{"compound": "Y3Mg2VS8", "space_group": "R-3m", "method": "r2SCAN", "u_rms,∥c(Y, 298 K) [angstrom]": 0.104, "r.m.s. amplitude of thermal vibration of Y transverse to the c-axis at T = 298 K [angstrom]": 0.096, "u_rms,∥c(Mg, 298 K) [angstrom]": 0.097, "r.m.s. amplitude of thermal vibration of Mg transverse to the c-axis at T = 298 K [angstrom]": 0.108, "u_rms,∥c(V, 298 K) [angstrom]": 0.086, "r.m.s. amplitude of thermal vibration of V transverse to the c-axis at T = 298 K [angstrom]": 0.097}